Calculations on Ca2TaVO6 in P-1 with r2SCAN+U yield a modulus of elasticity in shear of 93.8 GPa, an elastic modulus of 240 GPa, a Poisson's ratio ν of 0.28, a calculated density of 5.77 g/cm^3, a bulk modulus B of 178 GPa and a universal anisotropy of 0.18. With r2SCAN+U, we obtain for manganese monouranate (MnUO4) in Imma a modulus of elasticity in shear of 53 GPa and an elastic modulus of 134 GPa. With r²SCAN, we obtain for La2Zn5Ge in Cmcm a modulus of elasticity in shear of 44.7 GPa, an elastic modulus of 112 GPa, a Poisson's ratio ν of 0.25, a calculated density of 6.88 g/cm^3, a bulk modulus B of 74.9 GPa and a universal anisotropy of 0.23. Calculations on Ti7TaN8 in Fm-3m with r²SCAN yield a modulus of elasticity in shear of 198 GPa, an elastic modulus of 488 GPa, a Poisson's ratio ν of 0.23, a calculated density of 6.76 g/cm^3, a bulk modulus B of 303 GPa and a universal anisotropy of 0.18. Calculations on Eu2BN2Br in R-3m with r²SCAN yield a modulus of elasticity in shear of 18 GPa and an elastic modulus of 48 GPa. With r²SCAN, we obtain for CaMgGe in P4/nmm a modulus of elasticity in shear of 39.1 GPa, an elastic modulus of 93.1 GPa, a Poisson's ratio ν of 0.19, a calculated density of 3.22 g/cm^3, a bulk modulus B of 50.1 GPa and a universal anisotropy of 0.16. Calculations on CsMnFeF6 in Imma with r2SCAN+U yield a modulus of elasticity in shear of 26 GPa and an elastic modulus of 66 GPa. With r²SCAN, we obtain for ZrPdZn in P63/mmc a modulus of elasticity in shear of 47.3 GPa, an elastic modulus of 127 GPa, a Poisson's ratio ν of 0.34, a calculated density of 8.76 g/cm^3, a bulk modulus B of 133 GPa and a universal anisotropy of 0.13.